{"compound": "monoclinic HfO2", "space_group": "P21/c", "system": "Sc on Hf's site next to Y on Hf's site", "method": "DFT-HSE06", "remark": "the host may rearrange around Sc_Hf–Y_Hf(+2)", "net spin moment at charge +2 [μ_B]": 2}